- AgYO₃ in #57: r2SCAN meta-GGA phonon entropy S_ph(50 K) 7.5 J/(mol K), phonon entropy S_ph(100 K) 28.5 J/(mol K), phonon entropy S_ph(200 K) 72.0 J/(mol K), phonon entropy S_ph(298 K) 108.5 J/(mol K), phonon entropy S_ph(600 K) 185.0 J/(mol K), phonon entropy S_ph(1000 K) 246.0 J/(mol K)
- RhB in P63/mmc: DFT (PBEsol) softest optical mode frequency at q = 0 (negative if unstable) 217.0 cm-1, average linear CTE at 300 K 7.110 ×10⁻⁶ K⁻¹, Gruneisen gamma at 300 K 1.946, constant-pressure heat capacity (Cp) at 300 K 39.90 J/(mol K), absolute entropy at 298.15 K 39.14 J/(mol K)
- InFe₄Hf in #216: r2SCAN meta-GGA energy above hull (E_hull) 32 meV per atom, atomisation energy per atom 4.68 eV per atom, total DOS at the Fermi energy 1.06 per eV per atom, bare Sommerfeld coefficient 15.00 mJ/(mol K²), mass density 9.89 g cm⁻³, DFT+SOC formation energy -0.109 eV per atom
- Zn₃CuRh₄ in #139: r2SCAN meta-GGA energy above hull (E_hull) 47 meV per atom, atomisation energy per atom 4.04 eV per atom, total DOS at the Fermi energy 0.95 per eV per atom, bare Sommerfeld coefficient 17.84 mJ/(mol K²), mass density 10.58 g cm⁻³
- (110)-oriented CoRhTi₄ surface in #123, thickness t = 8.5 Å: PBEsol+DMFT Sommerfeld constant 26.790 mJ/(mol K²)
- Al₄Co₃ in #139, biaxially strained by +0.75% in the (001) plane: PBEsol+DMFT Sommerfeld constant 46.151 mJ/(mol K²)
- Cu₂LaO₄ in #15: r2SCAN+U, harmonic r2SCAN+U top-to-bottom frequency ratio of the first phonon gap (1 if gapless) 1, E_ZPE (r²SCAN+U) 60.8 meV per atom, S_vib (298 K, r2SCAN+U) 144.2 J/(mol K)
- Au₂Bi: r2SCAN meta-GGA reaction volume change ΔV/V_0 (elements → compound) -10.15 %, formation enthalpy 5.16 kJ/mol, E(compound) − E(competing phases) 5.16 kJ/mol, Young's modulus of elasticity 64.000 GPa, bulk modulus B 110.7 GPa, rigidity modulus 22.8 GPa
- Be2FeRuSi2 in Amm2: PBEsol+DMFT Sommerfeld constant 0.654 mJ/(mol K²)
- B19 PtTi in #51, biaxially strained by +2% in the (100) plane: PBEsol+DMFT Sommerfeld constant 6.620 mJ/(mol K²)
- PdLa₂Ge₃ in #25: r2SCAN meta-GGA energy above hull (E_hull) 27 meV per atom, atomisation energy per atom 4.89 eV per atom, total DOS at the Fermi energy 0.32 per eV per atom, bare Sommerfeld coefficient 4.44 mJ/(mol K²), mass density 7.16 g cm⁻³
- zirconium disilicide (ZrSi₂) in #70: r2SCAN meta-GGA energy above hull (E_hull) 131 meV per atom, atomisation energy per atom 5.53 eV per atom, total DOS at the Fermi energy 0.32 per eV per atom, bare Sommerfeld coefficient 2.25 mJ/(mol K²), mass density 4.92 g cm⁻³ [experiment: ZrSi2 (orthorhombic, Cmcm): density = 4.87 g/cm³]